Calculated properties

Ag2Au2Bi (C2/m) | r2SCAN | elastic constant C46: -5.9 GPa
Zr4VGa3 (I4/mcm) | r2SCAN | elastic constant C11: 216 GPa | elastic constant C12: 81.4 GPa | elastic constant C13: 58.0 GPa | elastic constant C33: 192 GPa | elastic constant C44: 42.0 GPa | elastic constant C66: 89.7 GPa
YAlSn (Cmcm, orthorhombic) | r2SCAN | elastic constant C44: 30.7 GPa | elastic constant C55: 29.0 GPa | elastic constant C66: 57.3 GPa
V3Se2S2 (C2/m, monoclinic) | r2SCAN | elastic constant C44: 65.2 GPa | elastic constant C55: 61.7 GPa | elastic constant C66: 59.1 GPa | elastic constant C15: -1.4 GPa | elastic constant C25: 11.3 GPa | elastic constant C35: 17.6 GPa
Ti3Co4Zn (R-3m, rhombohedral) | r2SCAN | elastic constant C11: 300 GPa | elastic constant C12: 106 GPa | elastic constant C13: 97.3 GPa | elastic constant C33: 302 GPa | elastic constant C44: 86.0 GPa | elastic constant C14: -13.7 GPa
C18H34CoN4O14 (P-1, triclinic) | r2SCAN+rVV10 | elastic constant C45: -2.3 GPa | elastic constant C46: 1.3 GPa | elastic constant C56: -1.7 GPa
PrFe2Si2 (I4/mmm, tetragonal) | r2SCAN | elastic constant C11: 188 GPa | elastic constant C12: 91.9 GPa | elastic constant C13: 72.8 GPa | elastic constant C33: 205 GPa | elastic constant C44: 72.0 GPa | elastic constant C66: 92.6 GPa
La2Ir4Sn3Sb (P-4m2, tetragonal) | r2SCAN | elastic constant C11: 196 GPa | elastic constant C12: 96.5 GPa | elastic constant C13: 114 GPa | elastic constant C33: 209 GPa | elastic constant C44: 40.6 GPa | elastic constant C66: 45.3 GPa
BaMg2Ag2Ga2 (R-3m, rhombohedral) | r2SCAN | elastic constant C11: 98.9 GPa | elastic constant C12: 42.7 GPa | elastic constant C13: 23.4 GPa | elastic constant C33: 73.3 GPa | elastic constant C44: 18.4 GPa | elastic constant C14: 14.3 GPa
La3Ir2Pd2Si4 (Immm, orthorhombic) | r2SCAN | elastic constant C11: 176 GPa | elastic constant C12: 110 GPa | elastic constant C13: 80.9 GPa | elastic constant C22: 201 GPa | elastic constant C23: 100 GPa | elastic constant C33: 203 GPa
Ag3V4O12 (P1, triclinic) | r2SCAN | elastic constant C45: -1.0 GPa | elastic constant C46: 1.5 GPa | elastic constant C56: -4.3 GPa
Sr3SeO6 (P21/c) | r2SCAN | elastic constant C46: 11.8 GPa